Simulation summary

FrInBr3 in P-3
functional: r2SCAN+rVV10
mean Bader basin volume (Fr): 44.0 Å³
mean Bader basin volume (In): 22.0 Å³
mean Bader basin volume (Br): 42.2 Å³

RbKFe4S6 in Amm2
functional: r²SCAN
mean field temperature: 1910 K
Curie Weiss temperature: -1570 K

Au2ZnGa in P4/mmm
functional: r²SCAN
volume: 16.5 Å³/atom

CsKCdO2 in C2/m
functional: PBEsol
remark: doubtful
static permittivity: 9.8

GaAl2BP4 in P3m1
functional: r²SCAN
volume: 18.2 Å³/atom

SrIrIO6 in P312
functional: HSE06
theoretical band gap: 2.27 eV

Y3Pt2Au in P4/mmm
functional: r²SCAN
nearest neighbours (Y–Pt): 3.01 Å
nearest neighbours (Y–Au): 3.10 Å

Ce3WN6 in Cmc21
functional: r²SCAN
mean Bader basin volume (Ce): 16.6 Å³
mean Bader basin volume (W): 12.6 Å³
mean Bader basin volume (N): 14.6 Å³

Y3HgSe2 in P-3m1
functional: r2SCAN+rVV10
shear modulus: 40 GPa
Young's modulus: 103 GPa

MoWAu8 in Cmmm
functional: PBEsol
elastic Debye temperature: 207.8 K

ordered Hf0.5Zr0.5O2 in Pc, substitutional Ga on the Hf site next to substitutional La on the Zr site, ordered arrangement of the alloy atoms
functional: HSE06
binding energy (positive if they attract) (Ga_Hf(-1) + La_Zr(-1) → Ga_Hf–La_Zr(-2)): 0.06 eV

CuGeSiP3 in Cm, Cm order with 57% unlike pairs
functional: PET-MAD-S 1.6 (machine-learned potential)
transverse speed of sound in a polycrystal: 3.310 km/s
elastic Debye temperature: 415.2 K

LaRhO3 in Pnma
functional: r²SCAN
rms displacement along one axis at 0 K (La): 0.033 Å
rms displacement along one axis at 0 K (Rh): 0.030 Å
rms displacement along one axis at 0 K (O): 0.056 Å

Sc6Mg2CS in Fm-3m
functional: r²SCAN
site moments (Sc): 0.04 μB
site moments (Mg): 0.03 μB

MnSnO(PO4) in P-1
functional: r2SCAN+U
hole mass (at 22° from [111]): 5.5 m_e
hole mass (at 9° from [10−1]): 7.2 m_e
hole mass (at 10° from b): 36 m_e

Mo6AlPt in Pm-3, m/n superlattice, m = 1, n = 1
functional: HSE06
remark: doubtful: it includes the strain energy of another functional's geometry
energy of formation: -0.18 eV/atom

CoFeAlO4 in P41
functional: r2SCAN+U
other spins edge below the valence band top: 0.02 eV
other spins edge above the conduction band bottom: 1.94 eV

V8Cr2Co in C2/m
functional: r²SCAN
states at the Fermi level per eV per atom of its element (V 3d): 0.80
states at the Fermi level per eV per atom of its element (Cr 3d): 0.52
states at the Fermi level per eV per atom of its element (Co 3d): 0.36

ZnC4N6 in Pnma, negative charge carriers (e⁻)
functional: r2SCAN + spin-orbit coupling
Seebeck coefficient at 300 K (doping 1e+18 per cm³): -649 μV/K
Seebeck coefficient at 300 K (doping 1e+19 per cm³): -451 μV/K
Seebeck coefficient at 300 K (doping 1e+20 per cm³): -255 μV/K
Seebeck coefficient at 300 K (doping 1e+21 per cm³): -87 μV/K

ScBr2Cl in C2/m
functional: r2SCAN+rVV10
gap slope with pressure: -225 meV/GPa
theoretical gap slope with log volume: 3.14 eV
theoretical least direct gap slope with log volume: 3.14 eV
hydrostatic bulk modulus: 14.0 GPa

Li6PO5I in F-43m
functional: QSGW
theoretical band gap: 9.13 eV

LiBe4N3 in R-3m
functional: HSE06
theoretical band gap: 4.47 eV

La2MnRhO6 in C2/m
functional: r2SCAN+U
electrons per atom (filled shells, Rh 4d): 7.3
band centre from the valence band top (filled shells, Rh 4d): -2.53 eV
electrons per atom (filled shells, O 2p): 4.9
band centre from the valence band top (filled shells, O 2p): -3.73 eV

NaTlSeS2 in Cc
functional: LDA
remark: doubtful: it includes the strain energy of another functional's geometry
energy of formation: -0.45 eV/atom

Pd7InBi2As2 in C2/m
functional: r²SCAN
width of hyperbolic range: 0.00 eV
mean interband ε2 from 800 to 2500 nm: 51

KSn in I41/acd
functional: r²SCAN
energy above hull: 0.0 meV/atom
cohesive energy: 2.43 eV/atom
density: 3.42 g/cm³
formation energy with spin-orbit coupling: -0.374 eV/atom

RbB3N2H12 in P21/c
functional: r2SCAN shifted to the HSE06 gap
onset of direct absorption at 1 per μm: 7.61 eV
theoretical onset above band gap: 0.10 eV
onset of direct absorption at 10 per μm: 7.94 eV
direct absorption at 589 nm: 0.00 per μm
efficiency of an ideal solar cell 0.5 μm thick by direct absorption: 0.0 %

ordered Mg0.5Zn0.5SiAs2 in I-4
functional: r²SCAN
mean Bader charge (Mg): 1.60 e
mean Bader charge (Zn): 0.60 e
mean Bader charge (Si): 1.34 e
mean Bader charge (As): -1.22 e

MgZr2S4 in Cmmm
functional: r²SCAN
energy of formation: -1.70 eV/atom

ordered Y2SbTe0.5Se0.5 in P2/m
functional: r2SCAN+rVV10
resistivity times mean free path along worst axis: 22.2 ×10⁻¹⁶ Ω m²

KCaInSe3 in Cmcm
functional: r2SCAN+rVV10
energy of formation: -1.46 eV/atom

BaSrLaTaO6 in Cm, [001] axis strained uniaxially by +1.5%
functional: HSE06
theoretical smallest direct gap: 5.337 eV
energy relative to the unstrained cell: 1.796 meV/atom
uniaxial stress, positive in tension: 2.595 GPa